DFT results

compound & space group & functional & result \\
\hline
NaLiYScSeS3 & R-3m, #166 & r²SCAN & unit cell volume (hexagonal axes) 1006 Å³; number of formula units Z 6 \\
P2TeO7 & P2_1/c, #14 & r²SCAN+rVV10 & unit-cell volume 540.8 Å³; number of formula units Z 4 \\
V3Mo3Ge2 & R32, #155 & r²SCAN & unit-cell volume (hexagonal axes, 24 atoms) 337.8 Å³ \\
Bi2Ta3S6 & P6_3/mcm, #193 & r²SCAN & cell volume 499.0 Å³; number of atoms in the cell 22; volume per atom 22.68 Å³ \\